- Fe2Bi5O12 [C2/m]: Meep, on r2SCAN wire-grid polarizer extinction ratio at 365 nm 9.0 dB, wire-grid polarizer transmittance at 365 nm 77 %
- V5S8 [C2/m]: Meep, on r2SCAN with the gap of HSE06 wire-grid polarizer extinction ratio at 365 nm 21.4 dB, wire-grid polarizer transmittance at 365 nm 69 %
- Sn6Co3V3Y [P6mm], gap: HSE06, wavelength: 365, period: 100, width: 30, height: 150: Meep, on r2SCAN wire-grid polarizer extinction ratio at 365 nm 39.4 dB, wire-grid polarizer transmittance at 365 nm 63 %
- RhScSi [Pnma], gap: HSE06, wavelength: 365, period: 100, width: 30, height: 150: Meep, on PBEsol wire-grid polarizer extinction ratio at 365 nm 27.4 dB, wire-grid polarizer transmittance at 365 nm 65 %
- HfGeSe [P4/nmm], gap: HSE06, wavelength: 365, period: 100, width: 30, height: 225: Meep, on r2SCAN wire-grid polarizer extinction ratio at 365 nm 56.9 dB, wire-grid polarizer transmittance at 365 nm 51 %
- Fe9ZnGe2 [I4/mmm]: Meep, on r2SCAN wire-grid polarizer extinction ratio at 365 nm 26.6 dB, wire-grid polarizer transmittance at 365 nm 67 %
- Pt2RhHf2MgSb3 [P3m1], gap: own, wavelength: 365, period: 100, width: 30, height: 150: Meep, on r2SCAN wire-grid polarizer extinction ratio at 365 nm 45.6 dB, wire-grid polarizer transmittance at 365 nm 61 %